Computed values

compound, space group, system, theory, remark, result
BaAgTeF, P4/nmm, silver on the barium site (Ag_Ba), r2SCAN+rVV10 with HSE06 band edges, -, acceptor level (-1/0) above Ev 0.07 eV; acceptor level (-1/0) below Ec 2.45 eV
CsSbH2Cl8, P-1, native antimony interstitial (Sb_i), HSE06, further charges may be stable, triple donor level (+2/+3) above Ev 0.69 eV; triple donor level (+2/+3) below Ec 2.70 eV; double donor level (+1/+2) above Ev 1.27 eV; double donor level (+1/+2) below Ec 2.12 eV; donor level (0/+1) above Ev 2.13 eV; donor level (0/+1) below Ec 1.27 eV
NaPrTe2, Fd-3m, antimony incorporated on the tellurium sublattice (Sb_Te), HSE06, further charges may be stable; 4f levels left out, transition level (+1/+3) above Ev 0.10 eV; transition level (+1/+3) below Ec 1.52 eV; donor level (0/+1) above Ev 0.37 eV; donor level (0/+1) below Ec 1.26 eV; acceptor level (-1/0) above Ev 0.60 eV; acceptor level (-1/0) below Ec 1.02 eV
Be2Si2As3P, C2, lithium incorporated on the beryllium sublattice (Li_Be), r2SCAN with HSE06 band edges, -, acceptor level (-1/0) above Ev 0.05 eV; acceptor level (-1/0) below Ec 1.56 eV